DFT results

| crystal | symmetry | case | functional | remark | result |
|---|---|---|---|---|---|
| barium magnesium manganese telluride BaMgMnTe3 | #63 | T/K = 300 | r2SCAN+rVV10 | - | median speed of the phonons responsible for heat conduction along the hardest heat-flow direction 1.1 km s⁻¹; median lifetime of heat-carrying phonons along the direction of lowest thermal conductivity 6.3 ps |
| Ca6SO2I6 | #162 | - | rVV10 | - | elastic tensor component C13 11.60 GPa; elastic tensor component C33 41.41 GPa; elastic tensor component C44 7.41 GPa; ν_VRH 0.339 |
| GeTeSe | #1 | T/K = 600 | r2SCAN+rVV10 | - | κ_lat 1.1 W/(m·K); isotopically pure κ_ph 1.1 W/(m·K); κ_lat (grain size 100 nm) 0.93 W/(m·K); lattice component of thermal diffusivity 0.80 mm²/s; heat capacity at constant volume (C_v) 1.32 MJ/(m³ K); heat-capacity-weighted relative anharmonic linewidth (% of phonon frequency) 3.8 |
| YRu2GeSi | #107 | - | HSE12+SOC | - | lowest zone-center optical phonon frequency (negative if imaginary) 131.2 cm⁻¹ |
| BaZnP2O7 | P-1 | - | DFT (r2SCAN) | - | magnitude of the Zn quadrupole coupling constant 16.4 MHz; Zn NQR frequency ν_NQR (highest line) 4.42 MHz |
| indium gallium oxide InGa3O6 | #2 | N substitutional on O, site multiplicity 2, Wyckoff letter i, coordinates 0.46, 0.35, 0.93 | r2SCAN with HSE06 band edges | - | (+1/0) level relative to the valence band maximum 1.07 eV; (+1/0) level's depth below the conduction band minimum 2.69 eV; (0/−1) level relative to the valence band maximum 1.88 eV; (0/−1) level's depth below the conduction band minimum 1.89 eV |
| Ca3DyAlTi3O12(010) surface | #7 | - | DFT (r2SCAN) | - | surface energy σ 1.36 J m⁻² |
| intermetallic BaCuZn2 | #166 | - | DFT (r2SCAN) | - | lowest zone-center optical phonon frequency (negative if imaginary) 52.31 cm⁻¹ |
| sodium silver tin chloride Na2AgSnCl6 | #146 | - | r2SCAN+rVV10 | - | light transmittance τ_v of a 10 nm layer 95 %; hyperbolic spectral bandwidth Δ(ħω) 0.15 eV; interband ε_2 averaged over 800–2500 nm 0.04 |
| Mg2SnGeP4 | #82 | - | DFT (r2SCAN) | - | hole polaron coupling constant (Froehlich alpha) 0.336; binding energy of the hole polaron 16 meV; averaged LO-phonon energy E_LO 46 meV |
| Zn4SeS3 | R3m | - | hybrid DFT (HSE06) | - | ΔE_f -0.94 eV per atom |
| zinc molybdenum oxide ZnMo2O4 | #227 | u: 4.5, double counting: following, bands: r2scan, kelvin: 600 | r2SCAN+DMFT at 600 K with U = 4.5 eV | - | magnetic-ion character at the poorer band edge in DMFT, set to 0 if gapless or if a wide band determines the gap 83 % |
| titanium vanadium selenide TiVSe4 | #10 | - | r2SCAN+rVV10 | - | D(E_F) 0.29 per eV per atom |
| orthorhombic TmBCO(011) surface | - | terminated by a half-occupied layer of O over O and Cu | DFT (r2SCAN) | - | surface energy σ 1.15 J m⁻² |
| Zn2Hg2SeTe3 | #8 | - | sX-LDA | - | computed band-gap energy 0.20 eV |
| Tb3CuSnS7 | P63 | - | DFT (r2SCAN) | signs depend on the cell's orientation | piezoelectric charge coefficient d14 2.2 pC/N; piezoelectric charge coefficient d15 5.4 pC/N; piezoelectric charge coefficient d31 7.2 pC/N; piezoelectric charge coefficient d33 -21.0 pC/N |
| intermetallic CaCuAu | #187 | - | DFT (r2SCAN) | - | calcium 3d density of states at the Fermi energy per eV per calcium atom 0.28; copper 3d density of states at the Fermi energy per eV per copper atom 0.067; gold 5d density of states at the Fermi energy per eV per gold atom 0.048 |
| intermetallic HfCr2Pt9 | #123 | - | DFT (r2SCAN) | - | magnetic moment 0.50 μB/atom |
| CsMnS3 | P-1 | at 300 K | r2SCAN+rVV10 | - | median speed of the phonons responsible for heat conduction along the hardest heat-flow direction 0.83 km s⁻¹; median lifetime of heat-carrying phonons along the direction of lowest thermal conductivity 4.5 ps |
| C6H8N10O10 | #2 | biaxial ε_∥ = +1%, (001) plane | HSE06+D3 | - | computed minimum vertical band gap 3.624 eV; strain energy -0.076 meV atom⁻¹; avg. in-plane stress (+ = tension) 0.289 GPa |
| lithium uranium sulfide Li6US6 | #166 | - | DFT (r2SCAN) | - | electric field gradient V_zz at Li 0.101 ×10²¹ V/m²; EFG asymmetry parameter η at the Li site 0.11; magnitude of the Li quadrupole coupling constant 0.098 MHz; Li NQR frequency ν_NQR (highest line) 0.049 MHz; electric field gradient V_zz at U 6.72 ×10²¹ V/m²; EFG asymmetry parameter η at the U site 0.00 |
| NaO | P63/mmc | at 1.5 GPa | DFT (r2SCAN) | - | relative volume change -2.776 % |
| RbRu(NH3)6(ClO4)2Cl2 | #148 | - | r2SCAN+rVV10 | - | Bader volume averaged over Rb sites 26.1 Å3; Bader volume averaged over Ru sites 12.8 Å3; Bader volume averaged over O sites 16.5 Å3; Bader volume averaged over N sites 13.6 Å3; Bader volume averaged over H sites 3.3 Å3; Bader volume averaged over Cl sites 19.1 Å3 |
| V2CrGe6 | C222 | - | DFT (r2SCAN) | - | bare plasma frequency ω_pl 2.52 eV; root-mean-square Fermi velocity 3.95 ×10⁵ m/s; ρ_0λ product 34.1 ×10⁻¹⁶ Ω m²; minimum plasma frequency 2.32 eV; largest principal plasma frequency 2.76 eV; ρλ along the most favorable axis 32.8 ×10⁻¹⁶ Ω m² |